First-principles data

Compound  Symmetry  Method  Crystal density [g/cm3]  Energy above the convex hull of competing phases [meV per atom]  E_coh [eV/atom]  Electronic density of states at the Fermi level N(E_F) [per eV per atom]
Ba8BiZn4W3O24  Pm-3m  r2SCAN  7.61  18  5.40  0.35